First-principles data

Au2B2S2SeTe [C2, monoclinic] was studied in DFT-PBEsol, where its unit-cell volume equals 293.2 Å³, its number of formula units Z equals 2 and its volume per atom equals 18.33 Å³. Within DFT-PBEsol, lithium triniobate [P2_1/c, monoclinic] is found to have a unit-cell volume of 546.5 Å³ and a number of formula units Z of 4. MgNiTb [Cmcm, orthorhombic] was studied in DFT-PBEsol, where its unit-cell volume equals 244.0 Å³, its number of atoms in the cell equals 12 and its volume per atom equals 20.34 Å³. FeGeRhRu [F-43m, cubic] was studied in DFT-PBEsol, where its unit-cell volume equals 209.6 Å³ and its number of atoms in the cell equals 16. YCuH4 [P4/nbm] was studied in DFT-r2SCAN, where its unit-cell volume (12 atoms) equals 117.2 Å³. Within optB86b-vdW, BeIr2 [R-3m, rhombohedral] is found to have a unit-cell volume (hexagonal axes, 9 atoms) of 113.0 Å³. HfMo5 [P4/mmm, tetragonal] was studied in DFT-HSE06, where its unit-cell volume equals 97.63 Å³ and its number of formula units Z equals 1. Within DFT-r2SCAN, LiPdTi8Zn2 [I4/mmm, tetragonal] is found to have a unit-cell volume (24 atoms) of 386.3 Å³. Ge3MgSe6 [R3, rhombohedral] was studied in r²SCAN+rVV10, where its unit-cell volume (hexagonal axes) equals 715.2 Å³ and its number of atoms in the cell equals 30. CaMg2Sb2 [P-3m1, trigonal] was studied in RPBE, where its unit-cell volume (5 atoms) equals 150.4 Å³. Within DFT-PBEsol, Ta2W [Fmmm, orthorhombic] is found to have a unit-cell volume (Z = 4) of 202.8 Å³. AlO6ScY2 [Cmc2_1, orthorhombic] was studied in r²SCAN+rVV10, where its unit-cell volume equals 490.0 Å³ and its number of atoms in the cell equals 40. CdO2Rb2 [Pbcn, orthorhombic] was studied in DFT-r2SCAN, where its unit-cell volume equals 426.9 Å³, its number of atoms in the cell equals 20 and its volume per atom equals 21.35 Å³. AlAsGaSb [R3m, rhombohedral] was studied in DFT (LDA), where its unit-cell volume (hexagonal axes) equals 303.0 Å³, its number of formula units Z equals 3 and its volume per atom equals 25.25 Å³. Within DFT-r2SCAN, Si2Sn [Imm2, orthorhombic] is found to have a unit-cell volume (Z = 4) of 294.7 Å³. Within DFT-PBE, InN3ScY [I4mm, tetragonal] is found to have a unit-cell volume of 158.1 Å³ and a number of formula units Z of 2. Within revPBE, alpha-molybdic oxide (remark: it relaxed far from the starting structure) is found to have a unit-cell volume (16 atoms) of 277.4 Å³. Within r²SCAN+U, O6V2W [Pbcn, orthorhombic] is found to have a unit-cell volume of 380.5 Å³ and a number of formula units Z of 4. Within DFT-r2SCAN, cubic scandium(III) oxide [Ia-3, cubic] is found to have a unit-cell volume of 951.2 Å³ and a number of formula units Z of 16. low-temperature monoclinic BaBiO3 [P21/c] was studied in PET-OMAD-S (machine-learned potential), where its unit-cell volume (Z = 4) equals 328.5 Å³ and its volume per atom equals 16.43 Å³. Within r²SCAN+rVV10+SOC, Hg2S4SnZn [I-42m, tetragonal] is found to have a unit-cell volume of 402.5 Å³, a number of atoms in the cell of 16 and a volume per atom of 25.15 Å³. calcium sulphate [Pmn2_1, orthorhombic] was studied in DFT-PBE, where its unit-cell volume equals 163.5 Å³ and its number of formula units Z equals 2. Pb5SrTe6 [C2/m, monoclinic] was studied in r²SCAN+rVV10+SOC, where its unit-cell volume (24 atoms) equals 831.6 Å³. cadmium antimonide [Pbca, orthorhombic] was studied in WC, where its unit-cell volume equals 457.9 Å³, its number of formula units Z equals 8 and its volume per atom equals 28.62 Å³. Within DFT-PBEsol, Cu2Ti [Cmcm, orthorhombic] is found to have a unit-cell volume (Z = 4) of 154.1 Å³. Within DFT-HSE06, In2Mg3S6 [C2/m, monoclinic] is found to have a unit-cell volume of 443.1 Å³ and a number of formula units Z of 2. Within MS-PBEl, CdCl6RbTl [P312, trigonal] is found to have a unit-cell volume (Z = 1) of 312.6 Å³. ScMgGe [Pnma] was studied in DFT-PBE, where its unit-cell volume equals 237.5 Å³ and its number of formula units Z equals 4. Within r²SCAN+D4, LiPH2S2 [C2/m] is found to have a unit-cell volume of 396.5 Å³ and a number of atoms in the cell of 24. Within MACE-MPA-0 (machine-learned potential), fcc tin is found to have a unit-cell volume of 109.9 Å³, a number of atoms in the cell of 4 and a volume per atom of 27.48 Å³. Within DFT-r2SCAN, Ag5Au4Zn [P-1, triclinic] is found to have a unit-cell volume of 170.4 Å³ and a number of atoms in the cell of 10. B6LiTa2 [P6/mmm, hexagonal] was studied in DFT-r2SCAN, where its unit-cell volume equals 79.47 Å³, its number of atoms in the cell equals 9 and its volume per atom equals 8.830 Å³.